Simulation summary

When cubic CaMnO₆SrW (F4̄3m) is calculated with r2SCAN+U, the Neel temperature is 16 K, the mean field temperature is 28 K, the Curie Weiss temperature is -93 K, the magnon bandwidth is 6.3 meV, the fastest magnon speed is 4.4 km/s and the slowest magnon speed is 1.9 km/s. We ran DFT (r2SCAN) on SrAgW2O8 (P-1) and found that its Neel temperature is 45 K, its mean field temperature is 135 K, its Curie Weiss temperature is -143 K, its magnon bandwidth is 105 meV, its fastest magnon speed is 91 km/s and its slowest magnon speed is 4.8 km/s. We ran DFT (r2SCAN) on ZrVGe (P4/nmm) (remark: The state that began with all its spins parallel has lost its moments, and lies 12 meV per spin above this order in r2SCAN, which is far less than parallel spins do in the model. So its spins don't follow the model, and none of these values can be relied on) and found that its Neel temperature is 372 K, its mean field temperature is 669 K, its Curie Weiss temperature is -984 K and its magnon bandwidth is 550 meV. We ran r2SCAN+U on monoclinic Au₂FeO₆Sc (C2/c) and found that its Neel temperature is 11 K, its mean field temperature is 26 K and its Curie Weiss temperature is -31 K.